Computed values

Formula, Symmetry, Case, Method, Remark, Result
AgCu2SbS4, I-42m, -, r²SCAN, -, Ag 4d partial density of states at the Fermi level per eV per Ag atom 0.001; Cu 3d partial density of states at the Fermi level per eV per Cu atom 0.005; Sb 5s partial density of states at the Fermi level per eV per Sb atom 0.00; Sb 5p partial density of states at the Fermi level per eV per Sb atom 0.00; S 3p partial density of states at the Fermi level per eV per S atom 0.003
ZrSn₂S₅Se, P3m1, -0.8% (0001) biaxial strain, HSE06+D3(BJ), -, lowest ω_opt(Γ) (< 0 if imaginary) 26.47 1/cm
C₁₇H₂₀Br₂O, P2₁, -, r²SCAN+rVV10 shifted to the HSE06 gap, -, "refractive index at 589 nm for light polarized along b 1.67; n (λ = 589 nm, E at 7° to c) 1.77; principal refractive index at 589 nm (axis close to the bc-plane normal) 1.83"
Sr₂Ca₂PBiO, I4mm, -, DD-r²SCANH, -, calculated band gap 1.74 eV
lanthanum yttrium oxide (LaYO₃), C2/m, -, PBEsol, -, density ρ 6.231 g/cm^3; average nearest-neighbour interatomic distance 2.287 angstrom; cell parameter a 13.44 angstrom; length of lattice vector b 3.814 angstrom; unit cell dimension c 6.499 angstrom; angle β between the conventional lattice vectors a and c 118.0 degrees
Rb₄Tb₃BiS₈, R3̄m, -, r²SCAN+rVV10 shifted to the HSE06 gap, 4f levels left out, direct absorption onset at α = 1 μm⁻¹ 3.62 eV; calculated blueshift of the absorption onset from the bandgap 0.50 eV; direct absorption onset at α = 10 μm⁻¹ 4.02 eV; absorption coefficient at 589 nm from direct transitions 0.00 per μm; ideal solar conversion efficiency of a 0.5 micron thick PV cell without phonon-assisted absorption 0.7 %
L-LiTa₃O₈, -, substitutional vanadium impurity at the Ta site, "r²SCAN, against HSE06's band edges", -, "position of the defect's donor level below E_CBM 4.27 eV; acceptor level position above Ev 3.25 eV; min(ET − EV, EC − ET) for the deepest defect level 1.95 eV"
K2NaGaO3, Cmme, -, r²SCAN, -, hull distance 0.0 meV atom⁻¹; atomisation energy per atom 3.82 eV/atom; density ρ 3.26 g/cm^3
C₁₀H₅BrF₆O₃S, P1̄, -, r²SCAN+rVV10, -, electron effective mass along b 4.2 m0; electron effective mass in a direction tilted 16 degrees from the c axis 19 m0
RbCrVO₃F₃, P3, -, Boltzmann equation in the hybrid HSE06, -, relative coherence contribution to the lattice thermal conductivity at 300 K (HSE06) 9.00 %; mean fractional phonon linewidth ⟨Γ/ω⟩ at T = 300 K from HSE06 2.6 %
LiCa₄B₃N₆, Im3̄m, "substitutional Ge impurity at the B site, 1 out of 6", PBEsol, -, total spin magnetic moment of the cell 1 μB; maximum site-projected spin moment 0.185 μB
MoTeS, R3m, -, r²SCAN+rVV10, -, "u_rms,∥c(Mo, 298 K) 0.080 angstrom; u_rms of Mo perpendicular to c at 298 K 0.067 angstrom; u_rms,∥c(Te, 298 K) 0.086 angstrom; u_rms of Te perpendicular to c at 298 K 0.074 angstrom; u_rms,∥c(S, 298 K) 0.083 angstrom; u_rms of S perpendicular to c at 298 K 0.078 angstrom"
γ-titanium aluminide, -, -, r²SCAN, -, ρλ figure of merit along the worst transport axis 13.8 ×10⁻¹⁶ Ω m²
BiNbO4, Pnna, "(100) surface, ending in 2 O over NbO2, from the bulk band edges", r²SCAN, -, surface ionization potential (IP) 6.91 eV
AlV₃O₉, C2/c, "substitutional Si impurity at the vanadium site, 4e (0, 0.49, 0.25)", HSE06, further charges may be stable, trap level Et − Ev (0/−1) 1.42 eV; trap depth Ec − Et (0/−1) 2.48 eV
SrH(OH), P4/nmm, -, HSE06, -, "calculated smallest direct band-gap energy Eg,dir 4.25 eV"
La₂MnIr₄Si₃, P4̄m2, -, r²SCAN, -, La 5d partial density of states at the Fermi level per eV per La atom 0.70; La 4f partial density of states at the Fermi level per eV per La atom 0.081; Mn 3d partial density of states at the Fermi level per eV per Mn atom 0.41; Ir 5d partial density of states at the Fermi level per eV per Ir atom 0.36; Si 3p partial density of states at the Fermi level per eV per Si atom 0.41
AgGaTeSe, Cc, "(110) surface, terminated by Se over Ga, from the bulk band edges", r²SCAN+rVV10, -, CBM depth below vacuum 4.77 eV
Y₃RhIr₂Ga₂Sn, Amm2, -, r²SCAN, -, electronic density of states at the Fermi level N(EF) 0.55 per eV per atom
tripotassium hydrogen diselenate (K₃HSe₂O₈), C2/c, -, r²SCAN, -, pressure coefficient of the band gap dE_g/dP 38.7 meV/GPa; calculated volumetric deformation potential of the energy gap -1.00 eV; calculated direct-gap volume deformation potential aV -1.00 eV; B 25.8 GPa
YTiSi₂O₇, C2, at T = 600 K, r²SCAN+U, -, ω at 50% κph accumulation 78 1/cm; ω at 90% κph accumulation 321 1/cm
Ta2Au, Fmmm, -, r²SCAN, -, interband part of Im ε(ω) at a photon energy of 0.5 eV 43; interband part of Im ε(ω) at a photon energy of 0.75 eV 35; interband part of Im ε(ω) at a photon energy of 1 eV 34; interband part of Im ε(ω) at a photon energy of 1.25 eV 35; interband part of Im ε(ω) at a photon energy of 1.5 eV 30; interband part of Im ε(ω) at a photon energy of 2 eV 23
Pd₅Cd, Cmmm, -, r²SCAN, -, incompressibility 164 GPa
Mg₆Sn₂Si, Immm, -, HSE06 + spin-orbit coupling, -, undoped Seebeck coefficient at 300 K in the density-of-states scattering model 117 μV/K; undoped Seebeck coefficient at 600 K in the density-of-states scattering model 25 μV/K; undoped Seebeck coefficient at 900 K in the density-of-states scattering model -16 μV/K